compound  space group  case  theory  remark  net magnetic moment μ [μB/atom]
MnAu4Al  C2/m  -  r²SCAN  -  0.00
Ni2AlSi  Fm-3m  at the lattice parameters of Ru2AlSi  r²SCAN  -  0.00
Cs2Np2O7  Pbam  -  r²SCAN+U  -  0.00
antiperovskite Ba3SnO  Pm-3m  -  r²SCAN+rVV10  -  0.00
SiTe2O8  P2  -  HSE  -  0.00
BaWC2  P1  -  r²SCAN+rVV10  the magnetic order is undecided  0.02
Ti5NiSb2  I4/mcm  -  r²SCAN  -  0.31
Zn4TeSe3  R3m  -  r²SCAN  -  0.00
CeYBr6  C2/m  -  r²SCAN+rVV10  -  0.12
Ti3Fe4Ga  P4/mmm  -  r²SCAN  -  0.52
Mn4Pd15Bi  P4/mmm  -  r²SCAN  -  0.00
Na7USe6  R3  -  r²SCAN+rVV10  -  0.00
CoNiCuAl  P4mm  -  rev-vdW-DF2  -  0.40
MgAl2TeSe3  P1  -  r²SCAN+rVV10  -  0.00
LiNbO3 (lithium niobate)  P63  -  HSE  -  0.00
Fe8Ge2Si9  P4/mmm  -  r²SCAN  -  0.00